Calculated properties

Task: estimate the GGA-PBEsol result for MgCd3Ta4Cu16 [P-43m].
Answer: DOS within ~0.4 eV of E_F 0.682 states/eV per atom and alloy formation enthalpy from the F-43m parent compounds MgTaCu4 and CdTaCu4 -2.905 meV per atom

Q: What does HSE06 hybrid DFT give for ordered MoTe0.25S1.75 [R3m]?
A: The computed direct gap E_g,dir is 2.029 eV.

Q: What does r2SCAN meta-GGA give for recoil-free γ-ray resonance absorption by tin-119 in PdAg4Sn [C2/m]?
A: The isomeric shift of Sn referred to CaSnO3 or SnO2 is 1.95 mm/s, the Sn quadrupole splitting is 0.70 mm/s, the V_zz at the Sn nucleus is -8.38 ×10²¹ V/m² and the electric field gradient asymmetry η at the tin nucleus is 0.09.

Task: estimate the HSE06 hybrid DFT result for C on N's site next to a vacancy of Al in wurtzite AlN [P63mc] (remark: C_N–v_Al can rearrange into a lower defect).
Answer: transition level ε(2-/3-) measured from the VBM 3.17 eV and transition level ε(2-/3-) measured down from the CBM 2.43 eV

Q: What does r2SCAN meta-GGA give for KH3F4 [R-3c]?
A: The vibrational Helmholtz free energy at 50 K is 132 meV per atom, the vibrational Helmholtz free energy at 100 K is 129 meV per atom, the vibrational Helmholtz free energy at 200 K is 115 meV per atom, the vibrational Helmholtz free energy at 298 K is 94 meV per atom, the vibrational Helmholtz free energy at 600 K is 1 meV per atom and the vibrational Helmholtz free energy at 1000 K is -170 meV per atom.

Q: What does r2SCAN+rVV10 give for Pm-3m YbHg(111) on Fm-3m Ca(111)?
A: The interface separation energy is 1.50 J/m², the shortest nearest-neighbor distance across the interface is 2.94 Å and the contact potential difference Φ(film) − Φ(substrate) is 0.44 eV.

Task: estimate the r2SCAN+U result for RaMnO2 [P3121].
Answer: energy above the hull (EAH) 0.0 meV per atom, density 7.04 g/cm³ and ΔE_f with SOC -2.366 eV atom⁻¹

Q: What does r2SCAN meta-GGA give for PrBS3 [Pna21] (remark: 4f levels left out)?
A: The energy above the hull (EAH) is 0.0 meV per atom and the density is 3.95 g/cm³.